First-principles data

- Ta<sub>3</sub>O<sub>8</sub> (space group Pmma, no. 51): r2SCAN meta-GGA shear modulus of elasticity 79.3 GPa, elastic modulus 209 GPa, Poisson's ratio 0.32, ρ<sub>calc</sub> 7.54 g/cc, bulk modulus −V(∂P/∂V) 189 GPa
- tetragonal LaVO4 (space group I41/amd), (100) surface, ending in O over LaVO2, from the bulk band edges: r2SCAN meta-GGA CBM depth below vacuum 4.14 eV
- Y<sub>2</sub>MnS<sub>4</sub> (space group Cmc2<sub>1</sub>, no. 36): r²SCAN+rVV10 shear modulus of elasticity 37 GPa, elastic modulus 96 GPa
- PrNiIn<sub>4</sub> (space group Cmcm, no. 63): r2SCAN meta-GGA hyperbolic window width 0.00 eV, interband ε<sub>2</sub> averaged over 800–2500 nm 43
- KAuNpS3 (space group Cmcm): r²SCAN+rVV10 energy above hull (E<sub>hull</sub>) 0.0 meV atom⁻¹, crystal binding energy relative to isolated atoms 4.52 eV per atom, ρ<sub>calc</sub> 6.50 g/cc, formation energy E<sub>f</sub> calculated with spin–orbit coupling (SOC) -1.366 eV per atom
- SrAg2ZnGa (space group Imm2): r2SCAN meta-GGA theoretical band gap 0.00 eV
- Cs6HF5 (space group C2/m): r²SCAN+rVV10 shifted to the HSE06 gap photon energy hν at the 1 per micron onset of direct absorption 5.21 eV, theoretical optical absorption onset relative to E<sub>g</sub> 0.55 eV, photon energy hν at the 10 per micron onset of direct absorption 5.32 eV, coefficient of direct absorption for 589 nm light 0.00 per μm, theoretical maximum power conversion efficiency of a 0.5 μm thick solar cell from direct absorption 0.0 %
- Y2Pt (space group Pnma): r2SCAN meta-GGA E<sub>form</sub> -1.00 eV per atom
- La<sub>2</sub>PtAl<sub>3</sub> (space group R-3m, no. 166), at 1 GPa: r2SCAN meta-GGA (V − V<sub>0</sub>)/V<sub>0</sub> -1.113 %
- NaAgOsBr6 (space group P-31c): HSE06 hybrid DFT theoretical band gap 1.26 eV
- CaGa<sub>2</sub>Sb<sub>2</sub>O<sub>7</sub> (space group R32, no. 155): r²SCAN+rVV10 theoretical band gap 3.47 eV
- Zr2Ni2Sn (space group P4/mbm): r2SCAN meta-GGA (remark: has imaginary modes) lowest phonon frequency ω<sub>min</sub> (imaginary shown as negative) -71 cm-1, frequency of the highest phonon mode 251 cm-1
- Ge(SeO<sub>3</sub>)<sub>2</sub>(001) surface (space group P2<sub>1</sub>/c, no. 14), O-terminated, with Se beneath: r2SCAN meta-GGA out-of-plane displacement of outer oxygen atoms (positive away from the slab centre) -0.10 angstrom
- Sr<sub>3</sub>Sc<sub>2</sub>Ge<sub>3</sub>O<sub>12</sub> (space group Ia-3d, no. 230): r2SCAN meta-GGA ρ<sub>calc</sub> 4.82 g/cc, decomposition energy (negative if stable) -44 meV atom⁻¹, crystal binding energy relative to isolated atoms 5.86 eV per atom
- Y<sub>8</sub>PtP<sub>3</sub>Se<sub>4</sub> (space group R-3m, no. 166): r2SCAN meta-GGA wavelength at the reflectance minimum 690 nm, dip reflectivity R<sub>dip</sub> 17 %
- a-(SiO<sub>2</sub>)<sub>0.824</sub>(K<sub>2</sub>O)<sub>0.176</sub>: r²SCAN+rVV10 (remark: a learned potential made the glass; the cells have voids) density d 2.27 g/cc